Calculations on HfNiCu in Cmcm with DFT (r2SCAN) yield a unscreened plasma energy of free electrons of 4.79 eV, a least unscreened plasma energy over polarisations of 4.12 eV, a lowest plasmon of 15.32 eV, a plasmonic quality −ε1/ε2 at 633 nm of 0.09, a sunlight absorbed by an opaque piece of 39 % and a daylight through a 10 nm film of 25 %.